Simulation summary

Q: What does DFT (r2SCAN) give for the (11-20) rubidium iodate surface (R3m) (O-terminated, with RbIO beneath)?
A: The tensile surface stress τ averaged over in-plane directions is 0.0 N/m.

Q: What does DFT (r2SCAN) give for the (001) surface of Fe5B2P (I4/mcm) (ending in half a plane of P over 2 Fe)?
A: The tensile surface stress τ averaged over in-plane directions is 1.2 N/m.

Task: estimate the DFT (r2SCAN) result for the (10-10) hexagonal yttrium disilicide surface (Si-terminated, with Y beneath).
Answer: tensile surface stress τ averaged over in-plane directions 0.1 N/m

Task: estimate the DFT (r2SCAN) result for the (130) Cu<sub>3</sub>Sn surface (Cmcm) (terminated by half a plane of Sn, with 2 Cu, Cu, Cu and 2 Cu beneath).
Answer: tensile surface stress τ averaged over in-plane directions 0.4 N/m